Simulation summary

glassy La0.51Al0.34Zr0.15O1.225N0.233 / r²SCAN+rVV10 (remark: a learned potential made the glass) / specific heat capacity in the harmonic approximation at 100 K: 0.180 kJ/(kg K) / specific heat capacity in the harmonic approximation at 150 K: 0.263 kJ/(kg K) / specific heat capacity in the harmonic approximation at 200 K: 0.325 kJ/(kg K) / specific heat capacity in the harmonic approximation at 250 K: 0.371 kJ/(kg K) / specific heat capacity in the harmonic approximation at 300 K: 0.404 kJ/(kg K) / specific heat capacity in the harmonic approximation at 400 K: 0.448 kJ/(kg K)
ordered Hf0.5Zr0.5O2 (space group Pc), lanthanum-on-hafnium substitution complexed with a magnesium-on-hafnium substitution (LaHf–MgHf), atomically ordered alloy / PBE0 (remark: the host may rearrange around La_Hf–Mg_Hf(+2); the host may rearrange around La_Hf–Mg_Hf(+1)) / trap level Et − Ev (2+/+): 0.78 eV
Ni4Rh3Cu (space group I4/mmm) / DFT-r2SCAN / intraband plasma frequency: 4.89 eV / √⟨v_F²⟩: 3.78 ×10⁵ m/s / bulk resistivity × electron mean free path: 9.15 ×10⁻¹⁶ Ω m² / plasma frequency along the direction where it is lowest: 3.96 eV / ħω_p (max): 5.29 eV / ρλ product along the best axis: 7.97 ×10⁻¹⁶ Ω m²
Au3InSb2 (space group I4/mmm) / DFT-r2SCAN / elastic tensor component C11: 111 GPa / elastic tensor component C12: 103 GPa / elastic tensor component C13: 45.3 GPa / elastic tensor component C33: 113 GPa / elastic tensor component C66: 62.3 GPa